Calculated properties

* Sr2MgCu3Sn4 in P-4m2: r2SCAN interband ε2 (0.5 eV) 55, interband ε2 (0.75 eV) 25, interband ε2 (1 eV) 18, interband ε2 (1.25 eV) 17, interband ε2 (1.5 eV) 14, interband ε2 (2 eV) 7.6
* Mg2Ir2B in Immm: r2SCAN interband ε2 (3 eV) 7.5, interband ε2 (5 eV) 8.7
* Ca2AgGa7 in P-4m2, No. 115: r2SCAN interband ε2 (0.5 eV) 19, interband ε2 (0.75 eV) 38, interband ε2 (1 eV) 23, interband ε2 (1.25 eV) 29, interband ε2 (1.5 eV) 25, interband ε2 (2 eV) 26
* Y2In3Sn in Pmm2, No. 25: r2SCAN interband ε2 (0.5 eV) 71, interband ε2 (0.75 eV) 65, interband ε2 (1 eV) 53, interband ε2 (1.25 eV) 43, interband ε2 (1.5 eV) 35, interband ε2 (2 eV) 25
* Fe5Pt4 in I4/mmm, No. 139: r2SCAN interband ε2 (0.5 eV) 49, interband ε2 (0.75 eV) 37, interband ε2 (1 eV) 29, interband ε2 (1.25 eV) 31, interband ε2 (1.5 eV) 26, interband ε2 (2 eV) 30
* K3Ga2Sb2 in Immm, No. 71: r2SCAN+rVV10 interband ε2 (0.5 eV) 0.00, interband ε2 (0.75 eV) 0.14, interband ε2 (1 eV) 0.80, interband ε2 (1.25 eV) 1.5, interband ε2 (1.5 eV) 5.1, interband ε2 (2 eV) 5.2
* Zr4SnC2 in Cmcm: r2SCAN interband ε2 (0.5 eV) 41, interband ε2 (0.75 eV) 33, interband ε2 (1 eV) 25, interband ε2 (1.25 eV) 20, interband ε2 (1.5 eV) 16, interband ε2 (2 eV) 14
* Th3PaSe4 in I4/mmm, No. 139: r2SCAN+rVV10 interband ε2 (3 eV) 8.6, interband ε2 (5 eV) 6.6
* Y3CuGa2Al3 in P-62m, No. 189: r2SCAN interband ε2 (0.5 eV) 51, interband ε2 (0.75 eV) 36, interband ε2 (1 eV) 24, interband ε2 (1.25 eV) 28, interband ε2 (1.5 eV) 29, interband ε2 (2 eV) 22
* Zr4GeAs in P4/mcc, No. 124: r2SCAN interband ε2 (3 eV) 14, interband ε2 (5 eV) 11
* La4Cu3O4S4 in I-42m: r2SCAN interband ε2 (3 eV) 0.63, interband ε2 (5 eV) 3.3
* cobalt monoboride (CoB) in I4_1/amd, No. 141: r2SCAN interband ε2 (3 eV) 11, interband ε2 (5 eV) 10